First-principles data

crystal & symmetry & functional & reflectivity at 450 nm [%] & reflectivity at 550 nm [%] & reflectivity at 633 nm [%] & reflectivity at 650 nm [%] \\
\hline
Ti₂Ir₃Zn₂ & C2/m & r2SCAN & 52 & 51 & 52 & 52 \\
La₃Rh₂(CN)₂N & I4/mmm & r2SCAN & 36 & 33 & 30 & 29 \\